| crystal | space group | theory | result |
|---|---|---|---|
| MnHf$_{3}$Te$_{8}$ | R$\bar{3}$m | r²SCAN+rVV10 | Mn 3d orbital occupancy per atom 5.5; manganese 3d band centre (filled states only, Fermi level at zero) -3.38 eV; Hf 5d orbital occupancy per atom 2.8; Te 5s orbital occupancy per atom 1.8; tellurium 5s band centre (filled states only, Fermi level at zero) -10.97 eV; Te 5p orbital occupancy per atom 4.4 |
| UPdGe | Pnma | r²SCAN | Ge 4s orbital occupancy per atom 1.3; germanium 4s band centre (filled states only, Fermi level at zero) -8.72 eV; Ge 4p orbital occupancy per atom 2.8; germanium 4p band centre (filled states only, Fermi level at zero) -2.67 eV |
| Ca$_{2}$Zr$_{7}$O$_{16}$ | R$\bar{3}$ | r²SCAN | Zr 4d orbital occupancy per atom 1.7; occupied Zr 4d band centre relative to the VBM -3.21 eV; O 2p orbital occupancy per atom 5.0; occupied O 2p band centre relative to the VBM -2.14 eV |
| Ge$_{2}$N$_{3}$H | Cmc2$_{1}$ | r²SCAN | Ge 4s orbital occupancy per atom 0.8; occupied Ge 4s band centre relative to the VBM -9.97 eV; Ge 4p orbital occupancy per atom 1.2; occupied Ge 4p band centre relative to the VBM -4.25 eV; N 2p orbital occupancy per atom 4.4; occupied N 2p band centre relative to the VBM -3.00 eV |
| Ni$_{5}$(TeO$_{3}$)$_{4}$Cl$_{2}$ | C2/c | r²SCAN+U+rVV10 | Ni 3d orbital occupancy per atom 8.2; occupied Ni 3d band centre relative to the VBM -2.72 eV; Te 5s orbital occupancy per atom 1.3; occupied Te 5s band centre relative to the VBM -8.40 eV; Te 5p orbital occupancy per atom 1.9; occupied Te 5p band centre relative to the VBM -4.36 eV |
| C$_{5}$H$_{5}$Br$_{2}$N | Pca2$_{1}$ | r²SCAN+rVV10 | Br 4p orbital occupancy per atom 5.3; occupied Br 4p band centre relative to the VBM -1.32 eV |
| Ba$_{2}$Pt$_{6}$AlGe | C2/m | r²SCAN | Ba 5p orbital occupancy per atom 6.0; barium 5p band centre (filled states only, Fermi level at zero) -13.06 eV; Pt 5d orbital occupancy per atom 9.2; platinum 5d band centre (filled states only, Fermi level at zero) -2.91 eV; Al 3p orbital occupancy per atom 2.3; aluminum 3p band centre (filled states only, Fermi level at zero) -3.28 eV |
| Sc$_{2}$Ni$_{17}$ | R$\bar{3}$m | r²SCAN | Sc 3d orbital occupancy per atom 1.8; scandium 3d band centre (filled states only, Fermi level at zero) -2.55 eV; Ni 3d orbital occupancy per atom 8.8; nickel 3d band centre (filled states only, Fermi level at zero) -2.21 eV |